First-principles data

| formula | symmetry | system | method | remark | result |
|---|---|---|---|---|---|
| K₂Bi₂US₆ | C2/m | - | r²SCAN+rVV10 | - | formation energy from the elements -1.17 eV per atom |
| Ti₅VN₃ | Cmmm | vanadium-site Fe, 1 in 4 | r2SCAN | - | electron spin polarization in an energy window around EF -1.37 %; max. atomic spin moment ms 2.862 Bohr magnetons |
| Sr₃Pd₄Si₂ | C2/m | - | r2SCAN | - | ħω_p 3.80 eV; RMS Fermi velocity 5.14 ×10⁵ m/s; ρλ 20.6 ×10⁻¹⁶ Ω m²; plasma frequency along the direction where it is lowest 1.27 eV; maximum plasma frequency 5.63 eV; best-axis ρλ 10.6 ×10⁻¹⁶ Ω m² |
| Ge8Te7Se | R3m | - | r²SCAN+rVV10 | - | r2SCAN phonon thermal conductivity in the a direction at 300 K from Boltzmann transport theory 2.78 W m-1 K-1; r2SCAN lattice thermal conductivity κL in the b direction at 300 K from the phonon Boltzmann equation 2.78 W m-1 K-1; lattice contribution to the c-axis thermal conductivity at 300 K from Boltzmann transport theory at the r2SCAN level 1.74 W m-1 K-1; MFP below which phonons contribute 50% of κ_lat at 300 K (r²SCAN, BTE) 16.6 nm; mean κ_lat at 300 K with no phonon–isotope scattering (r2SCAN phonon BTE) 2.47 W m-1 K-1; 4ph scattering rate Γ_4ph normalised by the total rate for heat-carrying modes at 300 K (BTE with r2SCAN force constants) 10.8 % |
| Ac₂CdCl₈ | C2/m | - | r²SCAN+rVV10 | - | energy above hull (E_hull) 78 meV/atom; crystal binding energy relative to isolated atoms 4.24 eV per atom; ρ_calc 4.60 g/cm3; spin-orbit-corrected formation energy per atom -2.461 eV per atom |
| Co₂FeAl | Fm-3m | - | r2SCAN | - | nearest-neighbour Co–Al distance 2.45 Å; nearest-neighbour Co–Fe distance 2.45 Å |
| MoPt₃ | Pmmn | - | PBEsol | - | formation energy from the elements -0.31 eV per atom |
| Sr7Hf(BO3)6 | R-3 | - | r2SCAN | - | V/N 13.3 Å³/atom |
| C7H7IO4 | P-1 | - | rVV10 | - | formation energy from the elements -0.55 eV per atom |
| Zr₄RhN₂ | Cmcm | - | r2SCAN | - | ε1 at 633 nm -1.8; Im(ε) at 633 nm 15 |
| NpIClF | R3m | - | HSE06 | - | theoretical band gap 3.51 eV |
| ordered Ba₀.₂₅Sr₀.₂₅Ca₀.₅Se | P2/m | - | r²SCAN+rVV10 shifted to the HSE06 gap | - | direct absorption onset at α = 1 μm⁻¹ 3.45 eV; theoretical optical absorption onset relative to Eg 0.64 eV; direct absorption onset at α = 10 μm⁻¹ 3.63 eV; coefficient of direct absorption for 589 nm light 0.00 per μm; limiting efficiency of a 0.5-micrometre-thick solar cell based on the direct absorption spectrum 1.8 % |
| Mn₂Fe₇ | P-3m1 | - | r2SCAN | - | volume scaling exponent of the magnetic moment 0.55; incompressibility K 140 GPa |
| C10H14N3O8P | P-1 | - | r²SCAN+rVV10 | - | energy above hull (E_hull) 550 meV/atom; crystal binding energy relative to isolated atoms 4.45 eV per atom; ρ_calc 1.66 g/cm3 |
| α-La₂S₃ | - | - | r²SCAN+rVV10 | - | density-of-states mass of conduction electrons 0.49 m_0; effective density of states in the conduction band at 300 K 8.7e+18 cm⁻³; ΔE to next CB 0.43 eV; mh* 1.1 m_0; mdh* 2.1 m_0; NV (300 K) 7.6e+19 cm⁻³ |
| Ba₂LaNbO₆ | C2/m | - | r2SCAN | - | energy above hull (E_hull) 0.0 meV/atom; crystal binding energy relative to isolated atoms 6.44 eV per atom; ρ_calc 6.18 g/cm3 |
| AcCrTeO₆ | P312 | - | r²SCAN+U | - | hole effective mass in the ab plane 13 m_0; hole effective mass along the c axis 30 m_0 |
| PbNd2Si2Se8 | Cc | - | r²SCAN+rVV10 | - | V/N 26.8 Å³/atom |
| Sn₈Ge₂₈Te₆₄ glass (at.%) | - | - | r²SCAN+rVV10 | a learned potential made the glass | volumetric mass density 5.571 g/cm3; Young's modulus of elasticity 23.667 GPa; average coordination number 2.780; bond length (mean) 2.754 Å; formation energy per atom 0.022 eV per atom |
| YHfAg₆ | Pmm2 | - | r2SCAN | - | ρλ along the worst axis 23.5 ×10⁻¹⁶ Ω m² |
| MgO | Fm-3m | interstitial Ag | r²SCAN with HSE06 band edges | - | (0/−) level relative to the valence band maximum 6.30 eV; (0/−) level's depth below the conduction band minimum 0.24 eV |
| Th₆RuTe₂ | P-62m | - | r²SCAN+rVV10 | - | Th 6d projected DOS at the Fermi level (states/eV per Th atom) 0.85; Th 5f projected DOS at the Fermi level (states/eV per Th atom) 0.39; Ru 4d projected DOS at the Fermi level (states/eV per Ru atom) 0.48; Te 5s projected DOS at the Fermi level (states/eV per Te atom) 0.019; Te 5p projected DOS at the Fermi level (states/eV per Te atom) 0.12 |
| CaMg₉Ag₃ | C2/m | - | r2SCAN | - | ħω_p 5.08 eV; RMS Fermi velocity 6.80 ×10⁵ m/s; ρλ 14.3 ×10⁻¹⁶ Ω m²; plasma frequency along the direction where it is lowest 4.93 eV; maximum plasma frequency 5.23 eV; best-axis ρλ 13.5 ×10⁻¹⁶ Ω m² |
| Si₄₀N₄₀O₂₀ glass | - | Si-site Sb, mean over sites | HSE06 | this method failed its lab check in oxides; a learned potential made the glass | (+/0) level relative to the valence band maximum 1.37 eV; (+/0) level's depth below the conduction band minimum 3.31 eV; (0/−) level relative to the valence band maximum 1.71 eV; (0/−) level's depth below the conduction band minimum 2.98 eV; (+/−) level relative to the valence band maximum 1.54 eV; (+/−) level's depth below the conduction band minimum 3.14 eV |